Compound & Symmetry & Functional & Degree of elongation of the equilibrium particle shape & Sphericity (Wulff construction) & Formation energy of a 5 nm nanoparticle [eV per atom] \\
\hline
Ag1 Ca7 Cl4 Cu6 O12 & Amm2, No. 38 & r2SCAN+rVV10 & 1.02 & 0.65 & -1.920 \\